Simulation summary

Dy2Ru3Ge5 (Ibam)
functional: r2SCAN
DOS(EF): 0.14 per eV per atom